Within GGA-PBE, Gd5Pd2Bi in I4/mcm is found to have a unit-cell volume of 875.8 Å³ and a number of formula units Z of 4.
orthorhombic ZrCoSi in Pnma was studied in r2SCAN meta-GGA, where its unit-cell volume (Z = 4) equals 177.2 Å³.